AM05 run on I2 In1(001) slab in Pnna, 5.5 Å thin film finished: CBM depth below vacuum = 3.67 eV
hybrid DFT (HSE06) run on Al1 F5 K2(101) slab in P4/mmm, a half layer of KF termination above 2 F, from the bulk band edges finished: CBM depth below vacuum = 0.28 eV
hybrid DFT (HSE06) run on Ge4 Lu6 O17(10-2) slab in P2/c, O termination above a half layer of O and Lu, from the bulk band edges finished: CBM depth below vacuum = 2.43 eV
hybrid DFT (HSE06) run on thortveitite-type Mg2As2O7(010) slab, Mg termination above 2 O, from the bulk band edges finished: CBM depth below vacuum = 3.01 eV
hybrid DFT (HSE06) run on Cd1 Mg2 O3(010) slab in Cc, MgCdO termination above O, from the bulk band edges finished: CBM depth below vacuum = 3.37 eV
hybrid DFT (HSE06) run on Cu1 F12 Sb2(010) slab in P-1, a half layer of Cu termination above 6 F, from the bulk band edges finished: CBM depth below vacuum = 6.63 eV
hybrid DFT (HSE06) run on Ca1 La2 O6 Zr1(10-14) slab in R-3, 2 O termination above LaO, from the bulk band edges finished: CBM depth below vacuum = 0.49 eV
hybrid DFT (HSE06) run on Gd1 O3 Sc1(10-11) slab in P63/mmc, a half layer of Gd termination above 2 O, from the bulk band edges finished: CBM depth below vacuum = 0.67 eV
hybrid DFT (HSE06) run on Ba1 Fe2 O12 Se4(10-2) slab in P2/c, a half layer of Fe termination above Se, from the bulk band edges finished: CBM depth below vacuum = 3.51 eV
DFT (PBEsol) run on Ba2 Ca1 O6 W1(010) slab in C2/m, 8.8 Å thin film finished: CBM depth below vacuum = 2.89 eV
r2SCAN+rVV10 run on Sn2 Te5(100) slab in C2/m, SnTe termination above Te, from the bulk band edges finished: CBM depth below vacuum = 4.31 eV
hybrid DFT (HSE06) run on Ba1 Ge4 O9(10-11) slab in P321, a half layer of O termination above Ge2O3, from the bulk band edges finished: CBM depth below vacuum = 3.49 eV
hybrid DFT (HSE06) run on Cu1 Rh1 S4 Sn1(001) slab in Imma, Cu termination above Rh2S4, from the bulk band edges finished: CBM depth below vacuum = 4.46 eV
hybrid DFT (HSE06) run on Br1 Cl1 Zr1, neutral Cl vacancy (V_Cl) in a sheet, 36 atoms/cell finished: CBM depth below vacuum = 3.63 eV
DFT (r2SCAN) run on Bi1 La3 O7(001) slab in Cmcm, a half layer of LaBi termination above 2 O, from the bulk band edges finished: CBM depth below vacuum = 3.50 eV
hybrid DFT (HSE06) run on Ag2 Ge1 S4 Sr1(110) slab in Pmn21, 10.6 Å thin film finished: CBM depth below vacuum = 3.05 eV